Mg₂PbMnO₆ [R3] by GGA-PBEsol → unit-cell volume (hexagonal axes, Z = 3) 322.9 Å³
Ca6STeSe4 [C2/m] by r²SCAN → cell volume (Z = 2) 639.5 Å³